Calculations on a (02-21)-oriented surface of platinum telluride (Pt3Te8) in R-3 with r²SCAN+rVV10 yield a vacuum work function of 4.79 eV. Calculations on the (100) surface of HgSnS in P21/m (ending in Hg over Hg) with r²SCAN+rVV10 yield a vacuum work function of 3.96 eV. With DFT-r2SCAN, we obtain for a (110)-oriented surface of thorium aluminum hydride (Th2AlH4) in I4/mcm (outermost layer 2 H, subsurface Th) a vacuum work function of 2.88 eV. With rev-vdW-DF2, we obtain for a sheet of HfSTe in Pm (2 layers thick) a vacuum work function of 5.12 eV. With r²SCAN+rVV10, we obtain for the (10-10) surface of TlBi2 in P6/mmm (ending in Bi over Bi) a vacuum work function of 4.26 eV. With DFT-r2SCAN, we obtain for a (103)-oriented surface of yttrium manganese ruthenium germanide (YMnRuGe2) in I-4m2 (outermost layer half a plane of Mn, subsurface Ru) a vacuum work function of 3.66 eV. With DFT-r2SCAN, we obtain for a (111)-oriented surface of Sc-Co-Al compound Sc12Co6Al in Im-3 a vacuum work function of 3.79 eV. Calculations on a sheet of InSb2Se (two layers, parallel, Sb over In) with HSE03 (remark: doubtful) yield a vacuum work function of 5.36 eV. With DFT-r2SCAN, we obtain for a (201)-oriented surface of yttrium indium germanide (Y2InGe2) in P4/mbm a vacuum work function of 3.85 eV. Calculations on a (11-20)-oriented surface of Ag-Cu compound Ag6Cu in R-3m (4.3 Å thick film) with DFT-PBEsol yield a vacuum work function of 4.49 eV. With DFT-r2SCAN, we obtain for a (0001)-oriented surface of sodium nickel oxide (NaNi6O12) in P-31m a vacuum work function of 7.10 eV. With SG4, we obtain for the (10-10) surface of Pd6AlSn2 in P-62m (6.1 Å film) a vacuum work function of 4.57 eV. Calculations on a (110)-oriented surface of Heusler ErPd2Sn (9.4 Å thick film) with DFT-PBEsol yield a vacuum work function of 3.21 eV. Calculations on a (40-1)-oriented surface of Cu-Sn compound Cu3Sn4 in C2/m with DFT-r2SCAN yield a vacuum work function of 4.29 eV. With DFT-HSE06, we obtain for a neutral In vacancy (V_In) in a sheet of InSb2Te4 (calculated in a cell of 28 atoms) a vacuum work function of 4.50 eV. Calculations on a (001)-oriented surface of zirconium palladium antimonide (ZrPdSb) in Pnma (15.8 Å thick film) with mBEEF yield a vacuum work function of 3.77 eV. With DFT-r2SCAN, we obtain for a (112)-oriented surface of Co-Ni-Ga compound CoNi6Ga in P4/mmm a vacuum work function of 4.54 eV. Calculations on the (100) surface of CaMg3Zn in P21/m with DFT-r2SCAN yield a vacuum work function of 3.07 eV. With DFT-r2SCAN, we obtain for a (0001)-oriented surface of thulium silver silicide (TmAgSi) in P-62m (outermost layer Ag3Si2, subsurface Tm3Si) a vacuum work function of 4.80 eV. With DFT-r2SCAN, we obtain for a (011)-oriented surface of Gd-Pt compound Gd2Pt in Pnma a vacuum work function of 2.86 eV. With DFT-r2SCAN, we obtain for a (110)-oriented surface of pyrite copper disulphide (outermost layer S, subsurface Cu2S2) a vacuum work function of 5.42 eV. With DFT-r2SCAN, we obtain for a (001)-oriented surface of praseodymium titanium germanide (PrTiGe) in P4/nmm a vacuum work function of 2.60 eV. Calculations on the (100) surface of marcasite FeS2 in Pnnm (ending in S over Fe) with DFT-r2SCAN yield a vacuum work function of 5.70 eV. With DFT-r2SCAN, we obtain for a (210)-oriented surface of Mn-Co-Au compound Mn4CoAu in P42/mmc a vacuum work function of 4.14 eV.